S4 Sc1 U1 (C2/m, no. 12)
functional: r²SCAN+rVV10
volume of the conventional unit cell: 295.9 Å³
number of formula units Z: 2
volume per atom: 24.66 Å³